- a-Al18.6Si18.6O57.7N5: r2SCAN+rVV10 (remark: a learned potential made the glass; this method failed its lab check; its conductivities tend to be low) κAF(300 K) 1.12 W/m-K, coefficient of thermal diffusivity at 300 K 0.545 mm²/s
- orthorhombic Cr3C2, neutral vacant C site, C-rich chemical potential, lattice site 4c, frac. coords. [0.1, 0.25, 0.29]: r2SCAN formation energy of the unrelaxed defect 0.82 eV, net moment change 3.9 Bohr magnetons
- RhBaSbO6 (space group P312, trigonal): r2SCAN shifted to the HSE06 gap calculated optical absorption onset relative to Eg 0.03 eV, energy at which direct absorption first reaches 10 per micrometre 1.74 eV, ideal PCE at 0.5 μm absorber thickness (direct transitions only) 27.7 %
- YLaS3(100) surface (space group P21/m, monoclinic), 15.6 Å thick film: HSE06 VBM depth below vacuum 6.13 eV
- TaTiC(001) surface (space group C2/m, monoclinic): r2SCAN workfunction 4.09 eV
- AuSc4SiC2 (space group P-6m2, hexagonal): r2SCAN average interband ε₂ between 800 and 2500 nm 16
- CrMgO4 (space group Cmcm, orthorhombic): r2SCAN aa component of the lattice thermal conductivity tensor at 300 K (BTE with r2SCAN force constants) 13.33 W/m-K, lattice contribution to the thermal conductivity along b at 300 K (Boltzmann transport, r2SCAN meta-GGA) 8.29 W/m-K, lattice thermal conductivity κL in the c direction at 300 K from the phonon BTE with the r2SCAN functional 7.34 W/m-K, phonon MFP at 50% of cumulative κL at 300 K from the Boltzmann transport equation with r2SCAN 23.0 nm, κL (avg., isotopically pure, 300 K, r2SCAN-BTE) 9.75 W/m-K, fractional four-phonon contribution to the inverse lifetime of heat-carrying phonons at 300 K from Boltzmann transport theory at the r2SCAN level 8.3 %
- sinoite (Si2N2O), C–C defect pair (C_{N}–C_{N}): HSE06 Eb (energy released on pairing) for C_{N}⁺ + C_{N}⁺ -> (C_{N}-C_{N})²⁺ 0.94 eV, Eb (energy released on pairing) for C_{N}⁰ + C_{N}⁰ -> (C_{N}-C_{N})⁰ -0.02 eV, Eb (energy released on pairing) for C_{N}⁻ + C_{N}⁰ -> (C_{N}-C_{N})⁻ 0.18 eV, Eb (energy released on pairing) for C_{N}⁻ + C_{N}⁻ -> (C_{N}-C_{N})²⁻ -0.83 eV
- B11 TiAg (space group P4/nmm), neutral Ag vacancy, Ag-rich: r2SCAN formation energy of the unrelaxed defect 1.22 eV, net moment change 0.0 Bohr magnetons
- InF3 (01-12)/Cu2O (111) stack: r2SCAN+rVV10 work of separation per unit area 1.06 J m⁻², shortest interatomic distance across the interface 1.83 Å, interface dipole (ID) -0.0236 eV
- KLiPtBr6 (space group P312): HSE06 calculated Eg (direct) 2.76 eV, calculated band gap in the presence of spin-orbit coupling 2.58 eV, calculated minimum direct band gap with spin-orbit coupling 2.65 eV
- Nb2TiYS6 (space group P6322, hexagonal): r2SCAN theoretical density 4.24 g/cc, formation energy ΔEcp relative to the most competing phases 57 meV per atom, crystal binding energy relative to isolated atoms 5.60 eV per atom, Fermi-level density of states 0.39 per eV per atom
- BiIn8Sb (space group P-3m1, trigonal), 1:1 superlattice: HSE06 (remark: doubtful: it includes the strain energy of another functional's geometry) E_f 0.03 eV per atom
- LiCrS2 (space group P-3m1): r2SCAN site-averaged Cr spin moment (incl. induced contributions) 3 Bohr magnetons
- orthorhombic TiY2O5 (space group Pnma, orthorhombic), Y self-interstitial: HSE06 (remark: further charges may be stable) (2+/3+) triple donor level above the valence band 3.60 eV, (2+/3+) triple donor level below the conduction band 1.59 eV
- Sb2TeI (space group R-3m, rhombohedral): r2SCAN+rVV10 volume 35.9 Å^3/atom